Simulation summary

Formula; Symmetry; Method; Remark; Result
C12H9FN2O; Cc; r²SCAN+rVV10; -; "Pugh's ductility index (B/G) 2.61; v_l 3.72 km/s; speed of sound (transverse waves) 1.87 km/s; Debye velocity 2.10 km/s; θ_D 293 K; minimum lattice thermal conductivity 0.91 W m-1 K-1"
amorphous Ge14Te78Se8; -; r²SCAN+rVV10; a learned potential made the glass; material density 5.39 g/cc
Sr2Pd4SnSb3; P-4m2, no. 115; DFT (r2SCAN); -; electronic density of states N(E_F) with SO coupling 0.48 per eV per atom
V6MnNi; Pm-3, no. 200; DFT (r2SCAN); -; "mean V spin magnetic moment including the spin polarization it induces 0.34 μ_B; mean Mn spin magnetic moment including the spin polarization it induces 1.97 μ_B"
CaLaNiAu; Amm2; DFT (r2SCAN); -; "Ca 3d contribution to N(E_F) in states per eV per Ca atom 0.45; La 5d contribution to N(E_F) in states per eV per La atom 1.13; La 4f contribution to N(E_F) in states per eV per La atom 0.11; Ni 3d contribution to N(E_F) in states per eV per Ni atom 0.35; Au 5d contribution to N(E_F) in states per eV per Au atom 0.054"
TaNbMo2P4; Amm2, no. 38; hybrid DFT (HSE06); -; mean atomic volume 14.8 Å^3/atom
Sr2MnCu3Ge4; P-4m2; DFT (r2SCAN); -; "average net Bader charge per Sr atom 1.38 e; average net Bader charge per Mn atom 0.52 e; average net Bader charge per Cu atom -0.26 e; average net Bader charge per Ge atom -0.62 e"
Sr2BiSbO6; C2/m; DFT (r2SCAN); -; "calculated E_g^dir 3.33 eV; calculated E_g^SOC 2.31 eV"
(1 1 0) Mn12Ge5 surface; I4/m, no. 87; DFT (r2SCAN); -; γ_surf 1.30 J m⁻²
CsAu2AsS4; I222, no. 23; hybrid DFT (HSE06); -; "calculated E_g^dir 2.23 eV; calculated E_g^SOC 2.16 eV; calculated E_g^dir (with SOC) 2.16 eV"
Na2Au2SeS5; C2; DFT (LDA); doubtful: it includes the strain energy of another functional's geometry; ΔE_f -0.34 eV/atom
GaAsO3; Pnma; DFT (r2SCAN); -; "D_calc 6.02 g/cc; cohesive energy 4.34 eV/atom"